Computed values

formula & space group & functional & result \\
\hline
WPt2 & Immm & DFT-r2SCAN & worst-axis ρ0λ 19.3 ×10⁻¹⁶ Ω m² \\
C₉H₁₂OS₅ & P-1 & r2SCAN+rVV10 & formation energy per atom -0.07 eV atom⁻¹ \\
Cr6AlP & Pm-3 & DFT-r2SCAN & elastic constant C11 294 GPa; elastic constant C12 -0.2 GPa; elastic constant C44 127 GPa \\
ordered Sr₂.₅Ca₀.₅Mg₂ & P4/mmm & DFT-r2SCAN & modulus of rigidity 11.9 GPa; tensile modulus 29.4 GPa; Poisson coefficient 0.24; volumetric mass density 2.42 g/cm^3; bulk modulus −V(∂P/∂V) 18.8 GPa; universal anisotropy 1.5 \\
(001) GaSi₄As surface & P2₁2₁2₁ & DFT-r2SCAN & surface formation energy 1.12 J/m^2 \\
intermetallic Cu₃Al₅ & Fmm2 & rVV10 & density of states within about 0.2 eV of the Fermi energy 0.324 states/eV per atom \\
strontium aluminum niobate (Sr₂AlNbO₆) & Fm-3m & DFT-r2SCAN & modulus of rigidity 117 GPa; tensile modulus 290 GPa \\
La9In2Ga & P4/mmm & DFT-r2SCAN & partial DOS of La 5d states at EF per eV and La atom 1.24; partial DOS of La 4f states at EF per eV and La atom 0.13; partial DOS of In 5s states at EF per eV and In atom 0.008; partial DOS of In 5p states at EF per eV and In atom 0.61; partial DOS of Ga 4s states at EF per eV and Ga atom 0.008; partial DOS of Ga 4p states at EF per eV and Ga atom 0.66 \\